Simulation summary

Compound, Space group, System, Theory, Result
iron silicide (Fe2Si), "P-3m1, No. 164", "(0001) slab, top layer Si, then Fe and, on the other side, top layer Fe, then Si", r2SCAN meta-GGA, mean surface energy 1.96 J/m²; mean tensile surface stress averaged over directions -1.3 N/m
scandium manganese silicide (ScMnSi), "P-62m, No. 189", "(11-20) slab, top layer 2 Mn, then 3 Si and, on the other side, top layer Mn, then 2 Sc", r2SCAN meta-GGA, mean surface energy 1.71 J/m²; mean tensile surface stress averaged over directions 0.3 N/m
intermetallic NiRuGa2, "P4/mmm, No. 123", "(100) slab, top layer NiGa, then RuGa and, on the other side, top layer RuGa, then NiGa", r2SCAN meta-GGA, mean surface energy 1.57 J/m²; mean tensile surface stress averaged over directions 4.2 N/m
hafnium titanium nickel antimonide (HfTi2Ni4Sb4), "I-42m, No. 121", "(110) slab, top layer Ni, then Ti2Sb2 and, on the other side, top layer HfNi2Sb2, then Ni", r2SCAN meta-GGA, mean surface energy 1.65 J/m²; mean tensile surface stress averaged over directions 1.1 N/m
intermetallic Ta2Au, "P42/mnm, No. 136", "(110) slab, top layer Ta6Au2, then TaAu2 and, on the other side, top layer TaAu2, then Ta2Au2", r2SCAN meta-GGA, mean surface energy 2.35 J/m²; mean tensile surface stress averaged over directions 1.5 N/m
intermetallic LuNi4Au, "F-43m, No. 216", "(111) slab, top layer Au, then Ni and, on the other side, top layer 3 Ni, then Lu", r2SCAN meta-GGA, mean surface energy 1.92 J/m²; mean tensile surface stress averaged over directions 1.1 N/m
intermetallic YNi2, "Fd-3m, No. 227", "(111) slab, top layer Ni, then Y and, on the other side, top layer Y, then 3 Ni", r2SCAN meta-GGA, mean surface energy 1.71 J/m²; mean tensile surface stress averaged over directions 3.4 N/m
In4GeS3, I4/mmm, "(001) surface, ending in In2S2 over In2GeS and, on the other side, ending in In2GeS over In2S2", r2SCAN meta-GGA, mean surface energy 0.34 J/m²; mean tensile surface stress averaged over directions 1.3 N/m
yttrium palladium arsenide (YPd5As), "P4/mmm, No. 123", "(101) slab, top layer Pd, then Pd and Pd and, on the other side, top layer Pd, then Pd and YAs", r2SCAN meta-GGA, mean surface energy 1.43 J/m²; mean tensile surface stress averaged over directions 0.4 N/m
platinum gallium phosphide (Pt5GaP), "P4/mmm, No. 123", "(101) slab, top layer Pt, then Pt and GaP and, on the other side, top layer Pt, then Pt and Pt", r2SCAN meta-GGA, mean surface energy 1.72 J/m²; mean tensile surface stress averaged over directions 1.5 N/m
Sc3RuGa2, P4/mmm, "(001) surface, ending in Sc over Ru and, on the other side, ending in Ga over Sc", r2SCAN meta-GGA, mean surface energy 1.42 J/m²; mean tensile surface stress averaged over directions 1.6 N/m
T2-phase Ta5GeB2, -, "(110) slab, top layer a half-occupied layer of Ta, then Ta2Ge2 and, on the other side, top layer a half-occupied layer of Ta, then B", r2SCAN meta-GGA, mean surface energy 3.14 J/m²; mean tensile surface stress averaged over directions 3.5 N/m
iron aluminum boride (Fe6Al2B), "P-62m, No. 189", "(0001) slab, top layer Fe3Al2, then Fe3B and, on the other side, top layer Fe3B, then Fe3Al2", r2SCAN meta-GGA, mean surface energy 2.40 J/m²; mean tensile surface stress averaged over directions 1.2 N/m
scandium silicide (Sc5Si3), "P63/mcm, No. 193", "(10-10) slab, top layer Sc, then Sc and Si and, on the other side, top layer ScSi, then Sc", r2SCAN meta-GGA, mean surface energy 1.63 J/m²; mean tensile surface stress averaged over directions 0.7 N/m
ordered Mg0.25Zn0.75S, "Pm, No. 6", "(011) slab, top layer MgZnS2, then Zn2S2 and, on the other side, top layer Zn2S2, then MgZnS2", r2SCAN meta-GGA, mean surface energy 0.51 J/m²; mean tensile surface stress averaged over directions 0.1 N/m
intermetallic Ba3Al5, "P63/mmc, No. 194", "(0001) slab, top layer Ba, then Al and, on the other side, top layer Al, then Ba", r2SCAN meta-GGA, mean surface energy 0.50 J/m²; mean tensile surface stress averaged over directions -0.1 N/m
terbium gold silicide (TbAu2Si2), "I4/mmm, No. 139", "(101) slab, top layer Au, then Si and, on the other side, top layer Tb, then Au", r2SCAN meta-GGA, mean surface energy 1.18 J/m²; mean tensile surface stress averaged over directions 1.3 N/m
CsNO3, P31, "(11-20) surface, ending in O over half a plane of O, Cs2N2O2 (out of Cs3N3O2), 2 O (out of 3 O) and O and, on the other side, ending in O (out of 3 O) over O, CsN (out of Cs3N3O2), half a plane of O and 2 O", r2SCAN meta-GGA, mean surface energy 0.17 J/m²; filled surface states above valence top 0.36 eV; mean tensile surface stress averaged over directions 0.2 N/m
4Hb-TaS2, -, "(0001) slab, top layer S, then Ta and S", r²SCAN+rVV10, mean surface energy 0.21 J/m²; cleavage energy 26.8 meV/Å²; mean tensile surface stress averaged over directions 0.0 N/m
Ba5Se4S, Immm, "(001) surface, ending in half a plane of BaSe over BaSe, BaSe and BaS and, on the other side, ending in half a plane of BaSe over BaSe and BaS", r²SCAN+rVV10, mean surface energy 0.65 J/m²; filled surface states above valence top 0.22 eV; mean tensile surface stress averaged over directions 0.4 N/m
aluminum titanium nitride (Al3TiN4), "Pm-3m, No. 221", "(210) slab, top layer Al2N2, then AlTiN2 and, on the other side, top layer AlTiN2, then Al2N2", r2SCAN meta-GGA, mean surface energy 2.21 J/m²; mean tensile surface stress averaged over directions 2.1 N/m
intermetallic CeFe2Al10, "Cmcm, No. 63", "(110) slab, top layer 2 Al, then Al and, on the other side, top layer 3 Al, then 2 Al", r2SCAN meta-GGA, mean surface energy 1.50 J/m²; mean tensile surface stress averaged over directions 1.5 N/m
intermetallic Sc2Pt2In, "P4/mbm, No. 127", "(110) slab, top layer 2 In, then Sc and, on the other side, top layer Sc, then Pt", r2SCAN meta-GGA, mean surface energy 1.50 J/m²; mean tensile surface stress averaged over directions 1.0 N/m
calcium nickel copper silicide (Ca2Ni3CuSi2), "P3m1, No. 156", "(10-11) slab, top layer a half-occupied layer of Ni, then Si and, on the other side, top layer a half-occupied layer of Ni, then Cu", r2SCAN meta-GGA, mean surface energy 1.61 J/m²; mean tensile surface stress averaged over directions 0.7 N/m
Hg3ZrS2Cl6, P21/c, "(100) surface, ending in SCl over 3 Hg and, on the other side, ending in Cl over Cl and Zr", r²SCAN+rVV10, mean surface energy 0.37 J/m²; filled surface states above valence top 0.29 eV; mean tensile surface stress averaged over directions 0.1 N/m
intermetallic Fe9Co7, "Pm-3m, No. 221", "(111) slab, top layer Fe (out of 4 Fe), then FeCo3 and, on the other side, top layer 3 Fe (out of 4 Fe), then 4 Co", r2SCAN meta-GGA, mean surface energy 3.08 J/m²; mean tensile surface stress averaged over directions 2.0 N/m
intermetallic La2Mg4PtAg, "Amm2, No. 38", "(001) slab, top layer La, then 2 Mg and Pt and, on the other side, top layer La, then 2 Mg and Ag", r2SCAN meta-GGA, mean surface energy 0.93 J/m²; mean tensile surface stress averaged over directions 1.0 N/m
Zr2CO, "R3m, No. 160", "(0001) slab, top layer O, then Zr and, on the other side, top layer Zr, then C", r2SCAN meta-GGA, mean surface energy 1.61 J/m²; mean tensile surface stress averaged over directions -2.2 N/m
intermetallic DyMn12, "I-4m2, No. 119", "(110) slab, top layer 2 Mn, then 2 Mn and 2 Mn and, on the other side, top layer DyMn2, then 2 Mn", r2SCAN meta-GGA, mean surface energy 1.71 J/m²; mean tensile surface stress averaged over directions 0.8 N/m
iron cobalt germanide (Fe5CoGe6), "P2/m, No. 10", "(001) slab, top layer FeGe, then Ge and 2 Fe and, on the other side, top layer Ge, then FeCo", r2SCAN meta-GGA, mean surface energy 1.30 J/m²; mean tensile surface stress averaged over directions 1.1 N/m
intermetallic Ca2NiSn6, "Amm2, No. 38", "(011) slab, top layer a half-occupied layer of Sn, then Sn and Ni and, on the other side, top layer a half-occupied layer of Sn, then Sn and Ca", r2SCAN meta-GGA, mean surface energy 0.71 J/m²; mean tensile surface stress averaged over directions 1.0 N/m
calcium silver iridium fluoride (CaAg2IrF8), "P2/m, No. 10", "(001) slab, top layer 3 F, then CaIr and, on the other side, top layer F, then 2 Ag", r2SCAN meta-GGA, mean surface energy 0.58 J/m²; mean tensile surface stress averaged over directions 0.4 N/m